First-principles data

Compound	Symmetry	Theory	Result
PbAt2	P6_3mc, No. 186	r2SCAN+rVV10	volume of the unit cell (Z = 2) 267.5 Å³
CGe2	I41/amd	PET-MAD-S 1.6 (machine-learned potential)	unit cell volume 181.6 Å³; number of atoms in the cell 12; volume per atom 15.13 Å³
Sn4PbS5	R-3m, No. 166	DFT (r2SCAN)	cell volume V (hexagonal axes) 748.0 Å³; number of formula units Z 3
Al5In2As4P3	R3m, No. 160	GFN1-xTB (tight binding)	unit cell volume (hexagonal axes) 956.2 Å³; number of formula units Z 3